First-principles data

r2SCAN meta-GGA gives tetragonal ScHfRh [P4/nmm, No. 129] an average interband ε₂ between 800 and 2500 nm of 33.
r2SCAN meta-GGA predicts that hexagonal CaPt2B [P6222, No. 180] has an average interband ε₂ between 800 and 2500 nm of 30.
r2SCAN meta-GGA predicts that tetragonal Fe4Ir2GaSi [P-4m2, No. 115] has an average interband ε₂ between 800 and 2500 nm of 20.
r2SCAN meta-GGA gives rhombohedral Sc2Zn15Ga2 [R-3m, No. 166] an average interband ε₂ between 800 and 2500 nm of 49.
r2SCAN meta-GGA gives orthorhombic AgAuZn [Imm2, No. 44] an average interband ε₂ between 800 and 2500 nm of 21.
r2SCAN meta-GGA gives monoclinic Tb2FeSi2 [C2/m, No. 12] an average interband ε₂ between 800 and 2500 nm of 28.
r2SCAN meta-GGA gives monoclinic Ag3Zn [C2/m, No. 12] an average interband ε₂ between 800 and 2500 nm of 23.
r2SCAN meta-GGA gives orthorhombic MgIrB4 [Pbam, No. 55] an average interband ε₂ between 800 and 2500 nm of 7.9.
r2SCAN meta-GGA gives monoclinic WMo4Al [C2/m, No. 12] an average interband ε₂ between 800 and 2500 nm of 51.
r2SCAN meta-GGA gives orthorhombic YbCoC2 [Amm2, No. 38] an average interband ε₂ between 800 and 2500 nm of 21.
r2SCAN meta-GGA predicts that tetragonal La2Zn4AlSi3 [P-4m2, No. 115] has an average interband ε₂ between 800 and 2500 nm of 37.
r2SCAN meta-GGA predicts that trigonal LiYbGaF6 [P-31c, No. 163] has an average interband ε₂ between 800 and 2500 nm of 0.32.
r2SCAN+rVV10 predicts that monoclinic Ba2YIn2Bi4 [C2/m, No. 12] has an average interband ε₂ between 800 and 2500 nm of 14.
r2SCAN+rVV10 gives trigonal Bi4CuTe7 [P-3m1, No. 164] an average interband ε₂ between 800 and 2500 nm of 14.
r2SCAN meta-GGA gives orthorhombic ScNiSn [Pnma, No. 62] an average interband ε₂ between 800 and 2500 nm of 21.
r2SCAN meta-GGA predicts that Mg2Bi [I4/mmm] has an average interband ε₂ between 800 and 2500 nm of 18.
r2SCAN meta-GGA predicts that tetragonal Ti5Al11 [P4mm, No. 99] has an average interband ε₂ between 800 and 2500 nm of 36.
r2SCAN meta-GGA gives tetragonal V2In [I4/mmm, No. 139] an average interband ε₂ between 800 and 2500 nm of 13.
r2SCAN meta-GGA predicts that orthorhombic RhPd3Zn4 [Pmmm, No. 47] has an average interband ε₂ between 800 and 2500 nm of 22.
r2SCAN meta-GGA gives orthorhombic Y3ZnS2 [Immm, No. 71] an average interband ε₂ between 800 and 2500 nm of 17.
r2SCAN meta-GGA gives tetragonal Sr2ScPt3As4 [P-4m2, No. 115] an average interband ε₂ between 800 and 2500 nm of 21.
r2SCAN meta-GGA gives orthorhombic ScCoAl3 [Pnma, No. 62] an average interband ε₂ between 800 and 2500 nm of 39.
r2SCAN meta-GGA gives Co2IrGa3 [P4/mmm] an average interband ε₂ between 800 and 2500 nm of 23.
r2SCAN+rVV10 predicts that tetragonal Ca2Sc2Bi2As [I4/mmm, No. 139] has an average interband ε₂ between 800 and 2500 nm of 8.1.